With PBE, we obtain for Sn2GeS3 [P-3m1] a cell volume V (Z = 1) of 140.0 Å³ and a volume per atom of 23.33 Å³.
Calculations on Ta3Pb [I-42m] with HSE06 yield a volume of the unit cell (32 atoms) of 637.6 Å³ and a volume per atom of 19.93 Å³.
With r2SCAN, we obtain for RbKPtTe2 [Imm2] a cell volume of 341.3 Å³ and a number of formula units Z of 2.
With PBEsol, we obtain for Zn3Hg2STe4 [R3m] a unit cell volume (hexagonal axes) of 858.8 Å³, a number of atoms in the cell of 30 and a volume per atom of 28.63 Å³.
With r2SCAN+D4, we obtain for RbBiGeS4 [P21/c] a unit cell volume (Z = 4) of 765.5 Å³.
Calculations on TlCsF2 [P4/mmm] with PBEsol yield a cell volume V of 95.12 Å³ and a number of atoms in the cell of 4.
Calculations on Pr2Pd3P4 [P-4m2] with r2SCAN yield a volume of the conventional unit cell (9 atoms) of 167.3 Å³ and a volume per atom of 18.59 Å³.
Calculations on LaAgTe2 [R-3m] with PET-OMat-S+D3(BJ) (machine-learned potential) yield a unit cell volume (hexagonal axes) of 362.6 Å³ and a number of formula units Z of 3.
With r2SCAN+rVV10, we obtain for SrCaO4 [C2] a unit cell volume of 163.7 Å³ and a number of atoms in the cell of 12.
With PET-MAD-S 1.6 (machine-learned potential), we obtain for TiAl [R-3m] a volume of the conventional unit cell (hexagonal axes) of 98.59 Å³, a number of formula units Z of 3 and a volume per atom of 16.43 Å³.
With PBEsol, we obtain for Al3Ru4Ta [Cmmm] a volume of the unit cell of 440.7 Å³, a number of formula units Z of 4 and a volume per atom of 13.77 Å³.
Calculations on Sn2ZnNiO6 [R3] with SevenNet-l3i5 (machine-learned potential) yield a unit cell volume (hexagonal axes, Z = 3) of 351.7 Å³.
Calculations on AlIrCo2 [Immm] with PBEsol yield a cell volume of 96.65 Å³, a number of atoms in the cell of 8 and a volume per atom of 12.08 Å³.
With r2SCAN, we obtain for Pt8Zr [I4/mmm] a unit cell volume (Z = 2) of 283.7 Å³.
Calculations on Bi2NbTa [Imm2] with PBE yield a unit cell volume of 186.1 Å³ and a number of formula units Z of 2.
Calculations on Cu3PdLa4 [Pm] with LDA yield a volume of the conventional unit cell of 183.6 Å³ and a number of atoms in the cell of 8.
With r2SCAN, we obtain for LiRuSe3 [R-3] a unit cell volume (hexagonal axes, Z = 6) of 594.2 Å³.
With HSE06, we obtain for Ti7HfPb8O24 [Pm-3m] a conventional cell volume of 493.2 Å³ and a number of atoms in the cell of 40.
Calculations on In2NaKIBr3 [Pm] with r2SCAN yield a volume of the unit cell of 285.4 Å³ and a number of atoms in the cell of 8.
Calculations on ScBi2AlO6 [R3] with PBE yield a volume of the conventional unit cell (hexagonal axes) of 403.1 Å³ and a number of formula units Z of 3.
Calculations on AlAu4Mg3 [I4/mmm] with LDA yield a volume of the conventional unit cell (16 atoms) of 262.7 Å³.
Calculations on Na3Ba3Sb2Bi [P-62m] with HSE06 yield a volume of the unit cell of 322.8 Å³, a number of formula units Z of 1 and a volume per atom of 35.87 Å³.
With SevenNet-l3i5 (machine-learned potential), we obtain for CaEu4Ba [P4/mmm] a volume of the unit cell of 281.3 Å³, a number of atoms in the cell of 6 and a volume per atom of 46.89 Å³.
Calculations on NbCuCo2 [P4/mmm] with SevenNet-0 (machine-learned potential) (remark: doubtful: it relaxed to a cell whose proportions differ from the given one's by over 8%) yield a volume of the unit cell (4 atoms) of 49.97 Å³.